crystal	space group	case	observed	method	remark	result
Pd6AgBi	P4/mmm	-	-	r2SCAN	-	nearest neighbours (Pd–Pd) 2.79 Å; nearest neighbours (Pd–Ag) 2.82 Å; nearest neighbours (Pd–Bi) 2.82 Å
Sr$_{3}$(SH)$_{4}$S	P$\bar{3}$m1, trigonal	-	-	r2SCAN+rVV10	-	hole mass (in the ab plane) 1.1 m_e; hole mass (along c) 6.2 m_e
BaAgGa2	R-3m	-	-	r2SCAN	-	unscreened plasma energy of free electrons 4.49 eV; least unscreened plasma energy over polarisations 2.59 eV; lowest plasmon 10.55 eV; plasmonic quality −ε1/ε2 at 633 nm 0.22; sunlight absorbed by an opaque piece 46 %; daylight through a 10 nm film 43 %
MoSeS	P-6m2	electrons	-	r2SCAN with spin–orbit coupling	The undoped crystal's own electrons and holes change the coefficient by 10 μV/K or more up to 10¹⁸ per cm³ at 600 K and up to 10¹⁹ at 900 K, and the second set's often at heavier doping and lower temperature too. Those values hang on the gap, and on giving electrons and holes the same relaxation time. r2SCAN usually makes a gap too narrow. HSE06 gives these bands a gap of 0.97 eV	Seebeck coefficient at 900 K (doping 1e+18 per cm³) -138 μV/K; Seebeck coefficient at 900 K (doping 1e+19 per cm³) -369 μV/K; Seebeck coefficient at 900 K (doping 1e+20 per cm³) -243 μV/K; Seebeck coefficient at 900 K (doping 1e+21 per cm³) -88 μV/K
ordered W$_{0.5}$Mo$_{0.5}$O$_{3}$	R3m, rhombohedral	at a pressure of 2 GPa	-	PBEsol	-	volume 14 Å³ per atom
post-titanite CaGe$_{2}$O$_{5}$	-	hydrogen interstitial, in the growth limit that most favours this defect	-	r2SCAN with HSE06 band edges	-	formation energy with Fermi level at valence band top (charge +1) -1.95 eV; formation energy with Fermi level at valence band top (charge -1) 6.07 eV
Ba$_{2}$ZnSi	Amm2, orthorhombic	-	-	r2SCAN	-	density of states within about 0.2 eV of the Fermi level 0.535 states/eV per atom; mean Fermi velocity 1.717 10⁵ m/s
CoPdPt	P3m1, trigonal	-	-	r2SCAN	the magnetic order is undecided	net magnetic moment 0.0 μB per atom
Ti2MoPt	P4/mmm	-	-	r2SCAN	-	density of states within about 0.4 eV of the Fermi level 0.658 states/eV per atom; highest zone-centre vibration of the computed cell 323.5 cm⁻¹
ScB$_{2}$ (0001)/hexagonal CdSe (10$\bar{1}$0) interface	-	-	-	r2SCAN+rVV10 with HSE06 band edges	this method failed a lab check: a barrier's change between two metals on one substrate	electron barrier -0.37 eV; hole barrier 1.83 eV
Cr3Rh4Ga	I4/mmm	-	-	r2SCAN	-	formation energy -0.3 eV per atom
BaLaO$_{2}$I	I4mm, tetragonal	-	-	PBEsol	-	volume 25 Å³ per atom
La$_{2}$Th$_{3}$	R$\bar{3}$m, rhombohedral	-	-	r2SCAN+rVV10	-	density 9.87 g/cm³; energy above competing phases 10 meV/atom; cohesive energy 5.49 eV/atom; states at Fermi level 1.32 per eV per atom
Ca$_{5}$Mg	C2/m, monoclinic	-	-	r2SCAN	-	field gradient Vzz (Mg) -0.31 ×10²¹ V/m²; field gradient's asymmetry (Mg) 0.14; quadrupole coupling size (Mg) 1.50 MHz; highest NQR line (Mg) 0.448 MHz
Mg$_{4}$HgZnO$_{6}$	C2/m, monoclinic	-	-	r2SCAN	-	volume 10 Å³ per atom
SrCoTeO$_{5}$(110) surface	C2/c, monoclinic	10.4 Å thick layer	-	r2SCAN	-	surface electron affinity 3.3 eV
V2O5	C2/m	-	V2O5 (Pmmn): electronic permittivity = 4	r2SCAN	-	electronic permittivity by r2SCAN 5.18
rock salt PbSe	Fm$\bar{3}$m, cubic	vacant selenium site, in the growth limit that most favours this defect	-	r2SCAN+rVV10 with HSE06 band edges	further charges may be stable	formation energy with Fermi level at valence band top (charge +2) 0.26 eV; formation energy with Fermi level at valence band top (charge +1) 0.65 eV; formation energy with Fermi level at valence band top (charge 0) 1.05 eV
SrCa$_{5}$S$_{6}$	C2/m, monoclinic	hole carriers	-	HSE06 with spin–orbit coupling	-	Seebeck coefficient at 300 K (doping 1e+18 per cm³) 519 μV/K; Seebeck coefficient at 300 K (doping 1e+19 per cm³) 324 μV/K; Seebeck coefficient at 300 K (doping 1e+20 per cm³) 151 μV/K; Seebeck coefficient at 300 K (doping 1e+21 per cm³) 57 μV/K
Nb$_{6}$AgPd$_{3}$	Amm2, orthorhombic	-	-	PBEsol	-	density of states within about 0.2 eV of the Fermi level 0.774 states/eV per atom; shear modulus (Hill average) 62.67 GPa; Young's modulus (Hill average) 169.3 GPa; Poisson's ratio (Hill average) 0.351; longitudinal speed of sound in a polycrystal 5.261 km/s; transverse speed of sound in a polycrystal 2.520 km/s
Ag3Au4	I4/mmm	-	-	r2SCAN	-	mean interband ε2 from 800 to 2500 nm 26
ordered Eu$_{5}$Mg$_{0.5}$Cd$_{0.5}$	I4/mmm, tetragonal	-	-	MACE-MPA-0 (machine-learned potential)	-	lowest optical phonon at the zone centre (negative if imaginary) 30.88 cm⁻¹
PbTaF$_{7}$	P2$_{1}$/m, monoclinic	-	-	r2SCAN	-	highest phonon frequency 661 cm-1; highest longitudinal phonon frequency at gamma 661 cm-1; mean phonon frequency 271 cm-1; Debye temperature of the mean phonon frequency 519 K; widest phonon gap 62 cm-1; zero point energy 50.3 meV/atom
PtCu$_{2}$Au	Pmmm, orthorhombic	-	-	r2SCAN	-	elastic constant (C11) 266 GPa; elastic constant (C12) 169 GPa; elastic constant (C13) 130 GPa; elastic constant (C22) 197 GPa; elastic constant (C23) 163 GPa; elastic constant (C33) 276 GPa